DFT results

Compound	Symmetry	Functional	Remark	Result
GeV₂C₂Sn	P3m1	LDA	doubtful: the cells may be in different spin or electronic states, so their differences needn't come from the stated change	density of states within about 0.2 eV of the Fermi energy 0.911 states/eV per atom; DOS spin polarization near E_F -16.35 %; highest spin magnetic moment among all atomic sites 0.947 μB
BaNb₇O₉	P4/mmm	r²SCAN	-	TCR at 300 K 0.41 % per K; ρ(77 K) 3.3 μΩ-cm; 300 K resistivity of a 8 nm line along the most conductive of the three axes 48 μΩ-cm; current-weighted carrier mean free path ℓ (300 K) 9.0 nm; Drude relaxation time at 300 K 16 fs; κ_el at 300 K from the Wiedemann–Franz relation 20 W/m·K